DFT results

compound & space group & theory & result \\
\hline
monoclinic tungsten trioxide & P2$_{1}$/c & RPBE & conventional cell volume 472.0 Å³; number of atoms in the cell 32 \\
rhombohedral lanthanum ferrite & R$\bar{3}$c & r2SCAN+U & conventional cell volume (hexagonal axes, 30 atoms) 364.8 Å³; volume per atom 12.16 Å³ \\
tetragonal uranium oxytelluride & P4/nmm & r²SCAN & conventional cell volume 124.3 Å³; number of formula units Z 2; volume per atom 20.72 Å³ \\
LuNbO4 & I41/amd & GGA-PBEsol & conventional cell volume (Z = 4) 334.0 Å³ \\
cubic Fr$_{2}$LiTlCl$_{6}$ & Fm$\bar{3}$m & r2SCAN+rVV10 & conventional cell volume (40 atoms) 1130 Å³ \\
tetragonal LiCr$_{2}$F$_{6}$ & P4$_{2}$nm & r²SCAN & conventional cell volume 201.2 Å³; number of formula units Z 2; volume per atom 11.18 Å³ \\
orthorhombic LiCuPaO$_{4}$ & Imma & r²SCAN & conventional cell volume 370.4 Å³; number of atoms in the cell 28 \\
tetragonal ZnHgSe$_{2}$ & P$\bar{4}$m2 & SCAN & conventional cell volume (4 atoms) 102.5 Å³ \\
anhydrite (CaSO4) & Cmcm & PET-OMAD-S (machine-learned potential) & conventional cell volume 303.2 Å³; number of formula units Z 4 \\
Li2ZnF4 & Imma & r²SCAN & conventional cell volume 288.1 Å³; number of formula units Z 4; volume per atom 10.29 Å³ \\
Ir2Zn3 & P-3m1 & GGA-PBEsol & conventional cell volume (5 atoms) 77.16 Å³ \\
monoclinic AgZnInSe$_{3}$ & Cm & r2SCANh & conventional cell volume 313.2 Å³; number of atoms in the cell 12 \\